{"compound": "YRh₂InGe", "space_group": "P4/nmm", "method": "rVV10", "density of states within about 0.2 eV of the Fermi level [states/eV per atom]": 0.572}
{"compound": "Mg₄VPt₅", "space_group": "P4/mmm", "method": "r²SCAN", "calculated band gap with spin-orbit coupling [eV]": 0.00}